Simulation summary

Formula  Functional  Remark  Clamped-ion relative permittivity of the film in the thickness direction
rhombohedral Ga2O3(01-12) grown on orthorhombic NiSi(001)  r2SCAN+rVV10  this method missed its lab check  4.03